Calculated properties

Compound, Symmetry, Functional, Remark, Pugh's ratio B/G, Longitudinal sound velocity [km/s], Shear-wave speed c_s [km/s], Mean sound velocity v_m [km/s], Debye temperature [K], Minimum lattice thermal conductivity [W/m-K]
Ti₂O₂F₃, Cc, r2SCAN+U, -, 2.00, 6.84, 3.74, 4.18, 551, 1.6
Ga₃Ir₂RhTi₃, P6̄2m, r²SCAN, "metallic, and in good metals electrons carry most of the heat", 2.22, 5.46, 2.90, 3.24, 392, 1.0
IrLaO₅, P1̄, r²SCAN, -, 2.19, 4.07, 2.17, 2.42, 294, 0.78
SrZr₄As₆O₂₄, R3̄, r²SCAN, -, 1.34, 5.05, 3.09, 3.41, 402, 0.98
CrCoS₂, P4̄m2, r2SCAN+rVV10, "metallic, and in good metals electrons carry most of the heat", 1.52, 4.05, 2.40, 2.65, 302, 0.72
GaRuV₄, P4/mmm, r²SCAN, "metallic, and in good metals electrons carry most of the heat", 1.67, 6.63, 3.83, 4.25, 529, 1.4
Zn₅Au₂Ba, Immm, r²SCAN, "metallic, and in good metals electrons carry most of the heat", 3.13, 3.24, 1.53, 1.73, 189, 0.48
Sc4NiRh3, P4/mmm, r²SCAN, "metallic, and in good metals electrons carry most of the heat", 2.64, 5.51, 2.77, 3.10, 364, 0.96
Al₁₅Ga₄Zn, P4/mmm, r²SCAN, "metallic, and in good metals electrons carry most of the heat", 2.97, 5.59, 2.70, 3.03, 358, 0.96
Ta₂MnSe₄, C2/m, r²SCAN, "metallic, and in good metals electrons carry most of the heat", 1.90, 4.01, 2.23, 2.48, 271, 0.63
ZrWCr, Imma, r²SCAN, "metallic, and in good metals electrons carry most of the heat", 2.39, 4.81, 2.49, 2.79, 322, 0.82
Zr4TaC4, I4/m, r²SCAN, "metallic, and in good metals electrons carry most of the heat", 1.58, 6.92, 4.06, 4.50, 555, 1.4
Mn2Fe, Cm, r²SCAN, "metallic, and in good metals electrons carry most of the heat", 1.38, 5.14, 3.12, 3.45, 437, 1.1
NaMg₃H₂As₃O₁₂, C2/c, r²SCAN, -, 1.96, 6.67, 3.68, 4.10, 549, 1.6
RuPr₆Br₁₀, P1̄, r2SCAN+rVV10, -, 1.88, 2.53, 1.41, 1.57, 144, 0.28
Al₂Au₂Ni₃, R3̄m, r²SCAN, "metallic, and in good metals electrons carry most of the heat", 3.66, 4.45, 1.99, 2.25, 279, 0.82